Simulation summary

rhombohedral Na2MnGeCl6 (R3, no. 146); r2SCAN+U; volume of the conventional unit cell (hexagonal axes): 723.9 Å³; number of atoms in the cell: 30; volume per atom: 24.13 Å³
Heusler Co2TiAl (Fm-3m, no. 225); LDA; cell volume: 184.8 Å³; number of formula units Z: 4
tetragonal Li3BrI2 (I4/mmm, no. 139); GGA-PBEsol; unit cell volume (Z = 2): 287.6 Å³
monoclinic Hg4S3Se (Cm, no. 8); GGA-PBEsol; volume of the unit cell: 419.0 Å³; number of formula units Z: 2; volume per atom: 26.19 Å³
orthorhombic Ba2BiTaO6 (Pmm2, no. 25); r²SCAN; unit cell volume: 176.7 Å³; number of atoms in the cell: 10
orthorhombic YSc3Ga2 (Immm, no. 71); r²SCAN; cell volume V: 550.8 Å³; number of formula units Z: 4
rhombohedral CaCuAl4Ge2 (R-3m, no. 166); PET-OMat-S (machine-learned potential); unit cell volume (hexagonal axes, Z = 3): 470.9 Å³; volume per atom: 19.62 Å³
monoclinic RhCuO3 (C2/m, no. 12); CHGNet 0.3.0 (machine-learned potential); unit-cell volume: 227.2 Å³; number of formula units Z: 4
monoclinic NiMo2O7 (Pc, no. 7); r2SCAN+U+rVV10; conventional cell volume (40 atoms): 452.0 Å³; volume per atom: 11.30 Å³
tetragonal Hg2SeTe (I-42d, no. 122); HSE; conventional cell volume: 517.0 Å³; number of formula units Z: 4
CaRhIn2 (Cmcm); optPBE-vdW; unit cell volume: 366.2 Å³; number of atoms in the cell: 16; volume per atom: 22.88 Å³
monoclinic Cs2ZrBrCl5 (Cm, no. 8); PET-OMAD-S (machine-learned potential); unit-cell volume: 557.3 Å³; number of formula units Z: 2
hexagonal Sc4C2TeSe (P-6m2, no. 187); r²SCAN; unit cell volume: 138.2 Å³; number of formula units Z: 1
monoclinic Cd2Mg2S3Te (Pm, no. 6); GGA-PBEsol; unit cell volume: 207.1 Å³; number of formula units Z: 1; volume per atom: 25.89 Å³
MoPt2Ni (P4/mmm); r²SCAN; cell volume V: 57.12 Å³; number of atoms in the cell: 4
trigonal Cu2InGaO4 (P-3m1, no. 164); GGA-PBEsol; unit cell volume: 97.70 Å³; number of formula units Z: 1
KMgBO3 (P213); HSE; cell volume (24 atoms): 319.4 Å³
KSi2O4Cl (R-3m); r2SCAN+rVV10; volume of the unit cell (hexagonal axes, Z = 6): 936.5 Å³; volume per atom: 19.51 Å³
monoclinic MgCdZnO3 (Cm, no. 8); GGA-PBEsol; cell volume: 156.9 Å³; number of atoms in the cell: 12; volume per atom: 13.08 Å³
TmIn3 (Pm-3m); PBE+D3; unit-cell volume: 94.48 Å³; number of formula units Z: 1
triclinic Ga2HfO5 (P-1, no. 2); r²SCAN; volume of the conventional unit cell (32 atoms): 380.5 Å³; volume per atom: 11.89 Å³
Ni5Sn2 (P4/mmm); GGA-PBEsol; unit cell volume (7 atoms): 96.36 Å³; volume per atom: 13.77 Å³
trigonal SrSn2Si2 (P-3m1, no. 164); GGA-PBEsol; unit cell volume (5 atoms): 129.9 Å³
Ta (Pm-3n); EAM (force field); volume of the conventional unit cell: 146.1 Å³; number of atoms in the cell: 8
cubic Nb3Au (Pm-3n, no. 223); LDA; unit cell volume (Z = 2): 135.7 Å³
bcc Co; GGA-PBE; cell volume V: 22.29 Å³; number of atoms in the cell: 2
cubic Ba2PbHfO6 (Fm-3m, no. 225); GGA-PBE; conventional cell volume (40 atoms): 622.6 Å³; volume per atom: 15.56 Å³
cubic CaCo2O4 (Fd-3m, no. 227); r²SCAN; unit cell volume: 596.4 Å³; number of atoms in the cell: 56
monoclinic CsVAs2Se7 (C2, no. 5); GGA-PBEsol; unit cell volume (22 atoms): 639.2 Å³
tetragonal C8H24Ge4MnN2S10 (I-4, no. 82); r2SCAN+rVV10; volume of the unit cell: 1255 Å³; number of formula units Z: 2; volume per atom: 12.81 Å³
tetragonal Ti6Rh2Mn3Co (I4mm, no. 107); r²SCAN; cell volume (24 atoms): 323.7 Å³
monoclinic Bi2MnFeO6 (C2/m, no. 12); r2SCAN+U; cell volume V: 576.0 Å³; number of formula units Z: 4